Task: estimate the mBEEF result for AgAu3Br3I (Cm).
Answer: unit-cell volume (Z = 2) 588.8 Å³ and volume per atom 36.80 Å³

Task: estimate the GGA-PBEsol result for scandium selenide (Sc2Se3) (P21/m).
Answer: unit cell volume (Z = 2) 236.8 Å³

Q: What does HSE06 give for Ti4MoNi (P4/mmm)?
A: The unit cell volume is 91.37 Å³, the number of atoms in the cell is 6 and the volume per atom is 15.23 Å³.

Task: estimate the r2SCAN+D3(BJ) result for LiH2I (P21/m).
Answer: conventional cell volume (8 atoms) 151.1 Å³

Q: What does CHGNet 0.3.0 (machine-learned potential) give for MgFBr (P63/mmc)?
A: The cell volume (6 atoms) is 139.3 Å³ and the volume per atom is 23.21 Å³.

Task: estimate the Stillinger-Weber (force field) result for Cd2SSe (Pmn21).
Answer: conventional cell volume 209.8 Å³ and number of atoms in the cell 8

Task: estimate the HSE06 result for Cu3Ir4Ge2 (P-3m1).
Answer: unit cell volume (9 atoms) 119.0 Å³

Q: What does PET-OMat-S (machine-learned potential) give for intermetallic Rh5Co (P4/mmm)?
A: The cell volume (Z = 1) is 81.31 Å³.

Q: What does TPSS give for Zn3MgSe3Te (Pmm2)?
A: The volume of the unit cell is 202.2 Å³, the number of formula units Z is 1 and the volume per atom is 25.28 Å³.

Task: estimate the GGA-PBEsol result for thallium tin lead iodide (Tl2SnPbI6) (P4/mmm).
Answer: cell volume (10 atoms) 459.1 Å³

Task: estimate the r²SCAN result for SrMg3Ir2 (P6/mmm).
Answer: volume of the unit cell 124.0 Å³ and number of formula units Z 1

Task: estimate the r²SCAN result for Sn4CGe3 (P3m1).
Answer: unit cell volume (8 atoms) 203.3 Å³